We ran PBE on Hf2WOs3 (P63/mmc) and found that its unit cell volume (12 atoms) is 206.6 Å³.